Simulation summary

When ordered Hf0.25Ti0.75TaGe (I4mm) is calculated with DFT (LDA) (remark: doubtful: it includes the strain energy of another functional's geometry), the mixing energy relative to HfTaGe and TiTaGe in the P4/nmm structure is 7.842 meV atom⁻¹.